A (110)-oriented surface of α-PbO2-type MgF2 (terminated by F over Mg, from the bulk band edges) was studied in r²SCAN, where its surface ionization potential (IP) equals 9.17 eV.

Within r2SCAN+rVV10, AgSbTeSe [Cm] is found to have an EF-referenced center of mass of the occupied Te 5s partial DOS of -11.66 eV, a 5p orbital population per Te atom (occupied states) of 4.3, an EF-referenced center of mass of the occupied Te 5p partial DOS of -3.29 eV, a 4p orbital population per Se atom (occupied states) of 4.7 and an EF-referenced center of mass of the occupied Se 4p partial DOS of -2.84 eV.

Experiment gives MgGeO3 (phase not stated) a refractive index of 1.741 (at 589 nm, least principal value). Within PBEsol, MgGeO3 [C2/m] is found to have a minimum optical phonon frequency ω_min at the Γ point (imaginary modes negative) of 103.4 cm⁻¹, a direction-averaged optical dielectric constant of 3.470, a direction-averaged lattice contribution to the thermal conductivity at room temperature of 20.51 W m-1 K-1, a directionally averaged lattice thermal conductivity at room temperature without isotope scattering of 21.25 W m-1 K-1 and a n∞ (orientational average) of 1.863.

Within r²SCAN, RbLuS2O8 [P2/c] (T = 300 K) is found to have a κ_lat (a axis) of 0.88 W m-1 K-1, a κL,b of 1.7 W m-1 K-1 and a lattice thermal conductivity along the c axis of 1.5 W m-1 K-1.

Within r2SCAN+rVV10, a (100)-oriented surface of In2Hg3Te2O12 [Pn-3] is found to have a surface energy of 1.61 J/m^2.

Within r2SCAN50, ordered Mg0.5Hg0.5SnAs2 [I-4] is found to have a V/N of 26.8 Å3/atom.

Ba8PdPt3 [R-3m] was studied in r2SCAN+rVV10, where its 5p orbital population per Ba atom (occupied states) equals 6.0, its EF-referenced center of mass of the occupied Ba 5p partial DOS equals -14.18 eV, its 4d orbital population per Pd atom (occupied states) equals 9.7, its EF-referenced center of mass of the occupied Pd 4d partial DOS equals -2.92 eV, its 5d orbital population per Pt atom (occupied states) equals 9.5 and its EF-referenced center of mass of the occupied Pt 5d partial DOS equals -3.02 eV.

Mg3Co7B2 [R-3m] was studied in r²SCAN, where its average QTAIM atomic volume of Mg equals 5.7 Å³, its average QTAIM atomic volume of Co equals 15.4 Å³ and its average QTAIM atomic volume of B equals 8.9 Å³.

The (10-11) surface of SnMo6Se8 [R-3] (ending in half a plane of Sn over Se) was studied in r²SCAN, where its tensile surface stress τ averaged over in-plane directions equals 0.4 N/m.

ordered Sn0.5Ge0.5Se [P2_1/m] was studied in r2SCAN+rVV10, where its electron mass in a direction 24° away from the perpendicular to the b–c plane equals 0.25 m_e, its electron effective mass along b equals 0.34 m_e and its effective electron mass at 2° to the [10−1] direction equals 0.58 m_e.

Within r²SCAN, Ti6YGe4 [R-3m] is found to have a magnon energy bandwidth of 423 meV.

Within r2SCAN+U, AgMo3O4(PO4)3 [P-1] is found to have an effective electron mass at 5° to the a direction of 2.9 m_e and an electron effective mass at 9° from the normal to the ac plane of 18 m_e.

CaSb2F12 [C2] was studied in HSE06, where its high-frequency relative permittivity equals 2.03, its refractive index equals 1.42, its birefringence equals 0.003, its sub-gap reflectivity R equals 0.031 and its electronic polarisability equals 12.8 Å³ per formula unit.

Within MACE-MPA-0+D3(BJ) (machine-learned potential), SnAlAgTe4 [I-4] is found to have an E_f of -0.20 eV per atom.

Within r²SCAN, Be2SiON2 [Cmc2_1] is found to have a V/N of 8.0 Å3/atom.

TaRhCu2 [I4/mmm] was studied in HSE06 (remark: doubtful: it includes the strain energy of another functional's geometry), where its E_f equals -0.20 eV per atom.

Zn3Ag [Cmcm] was studied in r²SCAN, where its wavelength at the reflectance minimum equals 690 nm and its reflectance at the dip minimum equals 57 %.

The 119Sn Mössbauer parameters of SnAl5Sr2Ba3 [P-6m2] was studied in r²SCAN, where its tin isomer shift referenced to SnO2 or CaSnO3 equals 1.96 mm/s, its quadrupole splitting (QS) at the Sn site equals -0.71 mm/s, its electric field gradient Vzz at Sn equals 8.59 ×10²¹ V/m² and its Sn quadrupolar asymmetry parameter ηQ equals 0.00.

AlZn2LiS4 [I-42m] was studied in PET-MAD-S 1.6+D3(BJ) (machine-learned potential), where its minimum optical phonon frequency ω_min at the Γ point (imaginary modes negative) equals 102.0 cm⁻¹.

Within r²SCAN, Zn2Ag2Ca [I4/mmm] is found to have a ħω_p (intraband, unscreened) of 5.81 eV, a lowest of the three principal unscreened plasma energies of 5.62 eV, a lowest-energy plasmon of 8.38 eV, a quasi-static Q_LSPR (−ε1/ε2) at 633 nm of 2.6, a solar absorptivity of the opaque material of 16 % and a luminous transmittance T_lum for a 10 nm thin film of 40 %.

GaK2F5 [P4/mmm] was studied in PBEsol (remark: without LO-TO splitting), where its highest-frequency Γ mode without LO–TO splitting equals 520 cm⁻¹.

Within strained cells' levels (r2SCAN, without spin-orbit coupling), AlCoFeTi [F-43m] (temperature: 300, bands: hse06, carriers: holes, doping: 19) is found to have a hole deformation potential of 1.6 eV.

Within r2SCAN+rVV10, the (100) surface of CuHg2InSe4 [Cm] (ending in 2 Se over Cu) is found to have an E_vac − EF of 6.19 eV.

NpY2Rb3Te6 [C2/m] was studied in r2SCAN+rVV10, where its effective electron mass at 2° to the a direction equals 0.41 m_e, its electron effective mass along b equals 0.51 m_e and its electron mass 2° off the ab-plane normal equals 0.76 m_e.